r2SCAN+U predicts that Co2(AsO4)Cl [P21/m] has a vib. free energy (50 K) of 64 meV atom⁻¹, a vib. free energy (100 K) of 62 meV atom⁻¹, a vib. free energy (200 K) of 51 meV atom⁻¹, a vib. free energy (298 K) of 33 meV atom⁻¹, a vib. free energy (600 K) of -61 meV atom⁻¹ and a vib. free energy (1000 K) of -240 meV atom⁻¹.
DFT (r2SCAN) predicts that the La-Ni-Rh-Sn compound LaNiRh4Sn2 [R-3m] has a Vzz(La) of -16.9 ×10²¹ V/m², a η of the EFG at La of 0.00, an abs(CQ) for La of 84.1 MHz, a La NQR frequency ν_NQR (highest line) of 18.0 MHz, a Vzz(Ni) of 3.61 ×10²¹ V/m² and a η of the EFG at Ni of 0.00.
DFT (r2SCAN) predicts that the La-Ni compound La3Ni [Cmcm] (spin polarisation off) has a calculated band gap of 0.00 eV.
r2SCAN+rVV10 predicts that Cs2VSe3 [Cmcm] has a calculated smallest valence-to-conduction band separation at the same k-point of 0.97 eV.
hybrid DFT (HSE06) gives Ag2InSnSe4 [Pmn21] a calculated band gap of 0.00 eV.
r2SCAN with spin–orbit coupling predicts that holes in Ag3Ga3SiSe8 [P-4] has a S at carrier concentration 1e+18 cm⁻³ and T = 300 K of 634 μV/K, a S at carrier concentration 1e+19 cm⁻³ and T = 300 K of 436 μV/K, a S at carrier concentration 1e+20 cm⁻³ and T = 300 K of 243 μV/K and a S at carrier concentration 1e+21 cm⁻³ and T = 300 K of 76 μV/K.
r2SCAN+rVV10 predicts that glassy Si72N6H22 (mass density 1.981 g cm⁻³) (remark: a learned potential made the glass; this method failed its lab check; its conductivities tend to be low) has an AF thermal conductivity at 300 K of 0.527 W/(m K) and a thermal diffusivity κ/(ρc) at 300 K of 0.328 mm²/s.
DFT (r2SCAN) predicts that the gadolinium molybdenum oxide GdMoO5 [P21/c] has an electron occupation of the 5d subshell per gadolinium atom of 1.1, a barycentre of the filled part of the Gd 5d band referenced to the valence band edge Ev of -3.99 eV, an electron occupation of the 4f subshell per gadolinium atom of 7.1, a barycentre of the filled part of the Gd 4f band referenced to the valence band edge Ev of -3.20 eV, an electron occupation of the 4d subshell per molybdenum atom of 3.4 and a barycentre of the filled part of the Mo 4d band referenced to the valence band edge Ev of -5.14 eV.
DFT (PBEsol) predicts that CsKNa2Te2 [P4mm] (+2.4% biaxial strain in the (110) plane, other dimensions held) has a ΔE vs. the undeformed cell of 4.927 meV atom⁻¹ and a mean in-plane stress σ∥ (positive = tensile) of 0.831 GPa.
optB86b-vdW predicts that the strontium yttrium fluoride SrY2F8 [C2/m] (remark: doubtful: it includes the strain energy of another functional's geometry) has a formation energy from the elements of -4.27 eV per atom.
hybrid DFT (HSE06) gives MgGa2Te4 [I-4] a V/N of 32.7 Å3/atom.
DFT (r2SCAN) gives Ca2Fe3Al9 [C2/c] a V/N of 16.8 Å3/atom.
DFT (r2SCAN) predicts that a (01-15) slab of titanium iron cobalt silicide TiFeCoSi [R-3m] has a surface formation energy of 2.47 J m⁻².
SevenNet-l3i5 (machine-learned potential) predicts that the Ta-Co compound Ta8Co [I4/mmm] has a GH of 39.33 GPa, a Young's modulus (Voigt–Reuss–Hill average) of 110.9 GPa, an elastic stiffness coefficient c11 of 254.9 GPa, an elastic stiffness coefficient c12 of 184.7 GPa, an elastic stiffness coefficient c13 of 179.5 GPa and an elastic stiffness coefficient c33 of 251.5 GPa.
hybrid DFT (HSE06) predicts that wurtzite MgSe [P63mc] (remark: without LO-TO splitting) has a highest-frequency Γ mode without LO–TO splitting of 293 cm-1.
DFT (r2SCAN) gives the Ti-Al compound Ti3Al [Pmmn] a unit-cell parameter a of 4.650 Å, a unit-cell parameter b of 5.586 Å, a unit-cell parameter c of 5.123 Å, a crystallographic density Dx of 4.257 g/cc and an average nearest-neighbor distance of 2.781 Å. Experimentally, Ti3Al (α2, DO19, P63/mmc) has a density of 4.3 g/cm³.